First-principles data

Crystal; Space group; Theory; Result
Au₇Ca₂Ge; P4̄m2; r2SCAN meta-GGA; states at the Fermi level 0.31 per eV per atom
Au₂VZr₅; P4̄m2; r2SCAN meta-GGA; states at Fermi level with spin-orbit coupling 0.57 per eV per atom